Calculated properties

| Formula | Symmetry | Functional | Magnetic polarization J (spin only) [T] |
|---|---|---|---|
| VNi9Ga2 | P4/mmm | r2SCAN + spin-orbit coupling | 0.08 |
| PtCrHfO6 | #102 | r2SCAN + spin-orbit coupling | 0.24 |
| C16H20Br6N6O2Re | #2 | r2SCAN + spin-orbit coupling | 0.06 |
| Fe3Ir4 | #139 | r2SCAN + spin-orbit coupling | 0.36 |
| CoNi5Pt6 | #65 | r2SCAN + spin-orbit coupling | 0.67 |
| VFe2Ni6 | #12 | r2SCAN + spin-orbit coupling | 0.92 |
| InV(BF4)F2 | P1 | r2SCAN + spin-orbit coupling | 0.25 |
| Ni2Pd4Pt3 | #12 | r2SCAN + spin-orbit coupling | 0.38 |